{"compound": "Hf2NiAl3", "space_group": "R-3m", "method": "DFT-r2SCAN", "energy above the hull (EAH) [meV atom⁻¹]": 11, "crystal binding energy relative to isolated atoms [eV atom⁻¹]": 5.28, "density of states at the Fermi level [per eV per atom]": 0.32, "γ_bare [mJ/(mol K²)]": 4.44, "volumetric mass density [g/cm3]": 8.53, "SOC-corrected formation energy [eV atom⁻¹]": -0.589}
{"compound": "Ga8 La1 Mn4", "space_group": "I4/mmm, tetragonal", "method": "DFT-r2SCAN", "energy above the hull (EAH) [meV atom⁻¹]": 63, "crystal binding energy relative to isolated atoms [eV atom⁻¹]": 3.34, "density of states at the Fermi level [per eV per atom]": 0.44, "γ_bare [mJ/(mol K²)]": 13.4, "volumetric mass density [g/cm3]": 7.06}
{"compound": "Ir1 Pt1 Sr6", "space_group": "Amm2, orthorhombic", "method": "r2SCAN+rVV10", "energy above the hull (EAH) [meV atom⁻¹]": 29, "crystal binding energy relative to isolated atoms [eV atom⁻¹]": 3.50, "density of states at the Fermi level [per eV per atom]": 0.60, "γ_bare [mJ/(mol K²)]": 11.36, "volumetric mass density [g/cm3]": 5.18, "SOC-corrected formation energy [eV atom⁻¹]": -0.299}
{"compound": "Ca2Pd3AlSi4", "space_group": "P-4m2", "method": "DFT-r2SCAN", "energy above the hull (EAH) [meV atom⁻¹]": 50, "crystal binding energy relative to isolated atoms [eV atom⁻¹]": 4.57, "density of states at the Fermi level [per eV per atom]": 0.36, "γ_bare [mJ/(mol K²)]": 8.5, "volumetric mass density [g/cm3]": 5.10}
{"compound": "Ca3YTi4O12", "space_group": "Pm", "method": "r2SCAN+U", "energy above the hull (EAH) [meV atom⁻¹]": 0.0, "density of states at the Fermi level [per eV per atom]": 0.16, "γ_bare [mJ/(mol K²)]": 7.4, "volumetric mass density [g/cm3]": 4.38}
{"compound": "YCo3Si7", "space_group": "R-3c", "method": "DFT-r2SCAN", "energy above the hull (EAH) [meV atom⁻¹]": 56, "crystal binding energy relative to isolated atoms [eV atom⁻¹]": 5.08, "density of states at the Fermi level [per eV per atom]": 0.17, "γ_bare [mJ/(mol K²)]": 4.3, "volumetric mass density [g/cm3]": 5.27}
{"compound": "Ag3 Ca6 N1", "space_group": "P21/c, monoclinic", "method": "DFT-r2SCAN", "energy above the hull (EAH) [meV atom⁻¹]": 68, "crystal binding energy relative to isolated atoms [eV atom⁻¹]": 2.99, "density of states at the Fermi level [per eV per atom]": 0.46, "γ_bare [mJ/(mol K²)]": 10.8, "volumetric mass density [g/cm3]": 3.56}
{"compound": "Pd4 V1 Zn1", "space_group": "P4/mmm, tetragonal", "method": "DFT-r2SCAN", "energy above the hull (EAH) [meV atom⁻¹]": 37, "crystal binding energy relative to isolated atoms [eV atom⁻¹]": 4.12, "density of states at the Fermi level [per eV per atom]": 0.66, "γ_bare [mJ/(mol K²)]": 9.36, "volumetric mass density [g/cm3]": 10.39}